crystal & space group & theory & tuned amount of Fock exchange in the short range [%] & WF spread Ω for the orbital used to tune the hybrid [Å²] \\
\hline
Zn$_2$GaO$_2$N & P6$_3$mc, No. 186 & an optimally tuned hybrid (PBE-based) & 23.9 & 1.59 \\